According to PET-OMat-S (machine-learned potential), trigonal TaTi2C2N [#164] has a frequency of the lowest Γ-point optical mode (negative values denote imaginary frequencies) of 137.1 cm^-1. At the PBEsol level, hexagonal LiO [P63/mmc] (+3% biaxial strain in the (11-20) plane) shows a frequency of the lowest Γ-point optical mode (negative values denote imaginary frequencies) of 97.19 cm^-1.